Computed values

| formula | space group | case | functional | static permittivity, as AMSET was given it | polar phonon's effective energy [meV] |
|---|---|---|---|---|---|
| Sr4As2O | I4/mmm, #139 | - | phonons at Γ and the response to a field (r2SCAN+rVV10) | 31.0 | 23 |
| Ge2SeS | Pmc2_1, #26 | - | phonons at Γ and the response to a field (r2SCAN+rVV10) | 19.4 | 28 |
| BiGeTe3 | P-31m, #162 | temperature: 900, bands: hse06, carriers: holes, doping: 19 | phonons at Γ and the response to a field (r2SCAN+rVV10) | 28.4 | 14 |
| zirconium diselenide | P-3m1, #164 | temperature: 300, bands: hse06, carriers: electrons, doping: 19 | phonons at Γ and the response to a field (r2SCAN+rVV10) | 40.2 | 30 |